Calculated properties

[r2SCAN+U] NiO10Te2V2 (P-1, #2): total magnetic moment = 0.00 μB/formula unit
[r2SCAN] AlTaN2 (P3m1) (remark: the magnetic order is undecided): total magnetic moment = 0.14 μB per formula unit